First-principles data

[r2SCAN] Al8DyMn4 [I4/mmm]: maximum sphere-projected spin moment m_s without 4f moments = 2.74 Bohr magnetons, total energy of the lowest non-AM ordering minus that of the lowest AM ordering = -67 meV per magnetic atom